SevenNet-0 (machine-learned potential) run on NiCo₂Ti in I4̄m2 finished: unit cell volume = 92.99 Å³, number of formula units Z = 2
PET-OMat-S (machine-learned potential) run on full-Heusler NbFe2Al in Fm-3m finished: cell volume (Z = 4) = 207.3 Å³
PBEsol run on BiSn₂Au in P4/mmm finished: volume of the conventional unit cell (Z = 1) = 99.10 Å³
PBEsol run on Zn₄Co₄ZrHf₃ in Cm finished: unit cell volume = 350.7 Å³, number of atoms in the cell = 24, volume per atom = 14.61 Å³
PET-OMAD-S+D3(BJ) (machine-learned potential) run on TiZrHf₂O₈ in Pm finished: conventional cell volume = 130.0 Å³, number of formula units Z = 1, volume per atom = 10.83 Å³
PBE run on TiW2 in Cmmm finished: conventional cell volume (12 atoms) = 193.2 Å³
PET-OMAD-S (machine-learned potential) run on Na₂Te (sodium telluride) in Fm3̄m finished: unit cell volume = 381.6 Å³, number of atoms in the cell = 12, volume per atom = 31.80 Å³
r²SCAN run on Bi₃AuO₆ in P2/m finished: volume of the conventional unit cell = 154.8 Å³, number of formula units Z = 1
SevenNet-0+D3(BJ) (machine-learned potential) run on gamma-copper iodide finished: unit cell volume = 211.5 Å³, number of formula units Z = 4
r²SCAN run on YbKAsO₄ in R3̄ finished: unit cell volume (hexagonal axes) = 751.8 Å³, number of atoms in the cell = 42, volume per atom = 17.90 Å³
PBEsol run on Rb₂TeO₂F₄ in I4/m finished: volume of the conventional unit cell (Z = 2) = 349.0 Å³
r²SCAN run on K2TiW3O12 in R-3m finished: cell volume V (hexagonal axes) = 803.0 Å³, number of atoms in the cell = 54
r²SCAN run on Ir₉LaSr₂ in R3̄m finished: cell volume (hexagonal axes, 36 atoms) = 668.5 Å³
r²SCAN run on GaAuY in P6̄m2 finished: volume of the conventional unit cell = 124.4 Å³, number of atoms in the cell = 6
PBE run on MoVZr in Imma finished: unit cell volume = 209.4 Å³, number of formula units Z = 4, volume per atom = 17.45 Å³
BLYP+D3(BJ) run on PbGeO₄ in Pnc2 (remark: doubtful: it relaxed to a cell whose proportions differ from the given one's by over 8%) finished: conventional cell volume (Z = 2) = 144.5 Å³